| compound | symmetry | functional | remark | result |
|---|---|---|---|---|
| Ti3Ni3Ga2B | Amm2, #38 | SevenNet-l3i5 (machine-learned potential) | doubtful: it relaxed to a cell whose proportions differ from the given one's by over 8% | cell volume V (18 atoms) 235.3 Å³ |
| Y3AlO6 | R3, #146 | DFT (PBEsol) | - | cell volume V (hexagonal axes, 30 atoms) 374.2 Å³ |
| NbSiP | P4/nmm, #129 | DFT (PBEsol) | - | cell volume V (Z = 2) 89.07 Å³ |
| CuCoO2 | P6_3/mmc, #194 | DFT (r2SCAN) | - | cell volume V (8 atoms) 78.16 Å³ |